DFT results

LaFe2Si in R-3m by rSCAN (remark: doubtful: it includes the strain energy of another functional's geometry) => heat of formation -0.25 eV atom⁻¹
LaAgSeS in R-3m by r2SCAN+rVV10 => energy above the convex hull 41 meV per atom, energy of cohesion 4.85 eV atom⁻¹, D_calc 5.90 g/cm³
HfAg2Zn9 in R-3m by DFT-r2SCAN => average Bader volume of Hf 16.8 Å^3, average Bader volume of Ag 18.9 Å^3, average Bader volume of Zn 14.1 Å^3
barium antimonate (BaSb2O6) in P-31m by HSE06+BSE => binding energy E_bind of the lowest momentum-direct exciton 0.803 eV, optical gap (lowest bright exciton) 4.280 eV, refractive index at 589 nm including excitonic effects 1.888